Computed values

Crystal; Space group; Method; Result
V6IrSn; #200; DFT-r2SCAN; unit cell volume (Z = 1) 113.5 Å³
PtAg3; #123; PET-OMat-S (machine-learned potential); "unit cell volume (4 atoms) 68.22 Å³; volume per atom 17.06 Å³"
AgIr3Ni2; #156; PET-OMat-S (machine-learned potential); "unit cell volume 83.86 Å³; number of atoms in the cell 6"
K3Ac3NpO8; #166; DFT-r2SCAN; unit cell volume (hexagonal axes, 45 atoms) 931.1 Å³
SnGe; #51; DFT-r2SCAN; "unit cell volume 115.5 Å³; number of formula units Z 2"
HgZn3OTe3; #160; DFT-r2SCAN; "unit cell volume (hexagonal axes, Z = 3) 617.8 Å³; volume per atom 25.74 Å³"
Si3O4; P21/c; r2SCAN+rVV10; unit cell volume (14 atoms) 133.6 Å³
Ir5Au; #65; SevenNet-l3i5 (machine-learned potential); "unit cell volume (12 atoms) 181.5 Å³; volume per atom 15.12 Å³"
BaSr2V2O8; #160; PET-OMAD-S+D3(BJ) (machine-learned potential); "unit cell volume (hexagonal axes) 549.7 Å³; number of formula units Z 3"
SnSi3O8; Immm; PET-OMat-S (machine-learned potential); "unit cell volume 220.1 Å³; number of formula units Z 2"
In5AlN6; P31m; PET-OMat-S (machine-learned potential); "unit cell volume 180.3 Å³; number of atoms in the cell 12"
RbSrCeCl6; #163; r2SCAN+U; "unit cell volume 660.4 Å³; number of atoms in the cell 18; volume per atom 36.69 Å³"